Computed values

Formula & Symmetry & Functional & Result \\
\hline
fcc palladium & - & MEAM (force field) & conventional cell volume (4 atoms) 58.82 Å³; volume per atom 14.71 Å³ \\
NBT & Pmc2$_{1}$, No. 26 & r2SCAN & volume of the conventional unit cell (20 atoms) 232.0 Å³ \\
K1 Mn1 O8 Se2 & P$\bar{1}$, No. 2 & r2SCAN & conventional cell volume 177.5 Å³; number of formula units Z 1; volume per atom 14.79 Å³ \\
HfAuIn & F-43m & SCAN & unit-cell volume (Z = 4) 259.1 Å³ \\
Ag2 Se4 W1 & I$\bar{4}$, No. 82 & r²SCAN+rVV10 & unit cell volume (Z = 2) 358.3 Å³ \\
Ag & Pm-3n & rMS-RPBEl & conventional cell volume 142.8 Å³; number of atoms in the cell 8 \\
Co8 Ge8 Rh1 Te7 & P1, No. 1 & r2SCAN & unit-cell volume 419.0 Å³; number of atoms in the cell 24; volume per atom 17.46 Å³ \\
CdHgZn4O6 & P3m1 & B3LYP & unit cell volume (12 atoms) 168.1 Å³ \\
BaSrIn6 & Fm-3m & PBE & cell volume V 966.2 Å³; number of formula units Z 4 \\
Te6 Tl1 Y2 & I4/mmm, No. 139 & r²SCAN+rVV10 & unit cell volume (18 atoms) 567.5 Å³ \\
FeCo4 & I4/m & r2SCAN & cell volume V 110.1 Å³; number of formula units Z 2 \\
CdBr2 & P-3m1 & r²SCAN+rVV10 & unit cell volume (Z = 1) 86.16 Å³ \\
F1 I1 Rb1 & I4/mmm, No. 139 & SevenNet-l3i5 (machine-learned potential) & volume of the conventional unit cell 379.1 Å³; number of formula units Z 4 \\
Cu6 In1 Sn1 & P$\bar{6}$m2, No. 187 & HSE06 & unit cell volume (Z = 1) 114.7 Å³ \\
In5 Mg2 Ni4 Sn1 & P$\bar{4}$2m, No. 111 & SOGGA & unit cell volume (Z = 1) 226.0 Å³ \\
face-centered cubic aluminum & - & PBE+D3 & conventional cell volume (4 atoms) 64.38 Å³ \\
In1 Se4 Ta1 & P$\bar{6}$m2, No. 187 & optB88-vdW & cell volume 145.6 Å³; number of formula units Z 1 \\
Ba1 Ca1 F2 & C2/m, No. 12 & r²SCAN0 & unit-cell volume 208.9 Å³; number of formula units Z 2; volume per atom 26.11 Å³ \\
Cd1 Cs1 Se3 Y1 & Cmcm, No. 63 & r²SCAN+rVV10 & unit cell volume 745.4 Å³; number of formula units Z 4 \\
Co1 Mo1 O6 Sc2 & C2/m, No. 12 & SevenNet-l3i5 (machine-learned potential) & unit cell volume (Z = 2) 247.3 Å³ \\
Al1 Ga1 O6 Sc2 & R3, No. 146 & LDA & unit cell volume (hexagonal axes) 297.7 Å³; number of atoms in the cell 30; volume per atom 9.925 Å³ \\
S1 Se2 Te1 Zn4 & P$\bar{4}$2m, No. 111 & r2SCAN & conventional cell volume 186.2 Å³; number of formula units Z 1 \\
Na4Ga4SSe7 & P3m1 & PBE+D3(BJ) & unit cell volume 406.7 Å³; number of formula units Z 1 \\
Ga2 Ge1 Mg1 N4 & Amm2, No. 38 & LDA & cell volume 181.6 Å³; number of formula units Z 2 \\